Ca2IrNi3P4 (space group P-4m2), at 8 GPa
functional: r2SCAN
DOS within ~0.2 eV of EF: 0.491 states/eV per atom

Nb6SbAl (space group Pm-3, No. 200)
functional: r²SCAN+D3(BJ)+SOC
DOS within ~0.2 eV of EF: 1.261 states/eV per atom